Calculations on Ru3Zn [Imm2] with LDA yield a unit cell volume (8 atoms) of 105.6 Å³.
With HSE06, we obtain for trigonal Ti₃ZrSb₂P₂ [P3m1] a cell volume of 147.4 Å³, a number of formula units Z of 1 and a volume per atom of 18.43 Å³.
With MS1, we obtain for monoclinic CdMgCa₂Sr₂As₂Sb₂ [Cm] a volume of the conventional unit cell of 600.3 Å³ and a number of formula units Z of 2.
With HSE06, we obtain for TiNb2Al [P42/mmc] a cell volume (Z = 2) of 135.6 Å³.
With optPBE-vdW, we obtain for CsCu2VS4 [Ama2] a volume of the unit cell of 787.3 Å³ and a number of formula units Z of 4.
Calculations on cubic In₅Y₃O₁₂ [Ia3̄d] with r2SCAN yield a cell volume V (Z = 8) of 2198 Å³ and a volume per atom of 13.74 Å³.
Calculations on CsRb2InBrCl3 [Pm] with PET-OMat-S (machine-learned potential) yield a volume of the conventional unit cell (Z = 1) of 318.4 Å³.
With rev-vdW-DF2, we obtain for D022 NbAl3 [I4/mmm] a unit-cell volume of 127.0 Å³ and a number of atoms in the cell of 8.
Calculations on hexagonal vanadium diboride with r2SCAN yield a unit cell volume (Z = 1) of 23.26 Å³ and a volume per atom of 7.753 Å³.
With r2SCAN+rVV10, we obtain for rhombohedral Ge₃TaSb₂₃Se₄₃ [R3] a cell volume (hexagonal axes) of 7287 Å³ and a number of atoms in the cell of 210.
With r2SCAN, we obtain for cubic potassium tantalum oxide [Pm3̄m] a conventional cell volume (Z = 1) of 63.53 Å³.
Calculations on tetragonal Cu₂Nb₃ [I4/mmm] with r2SCAN yield a volume of the conventional unit cell of 156.5 Å³, a number of formula units Z of 2 and a volume per atom of 15.65 Å³.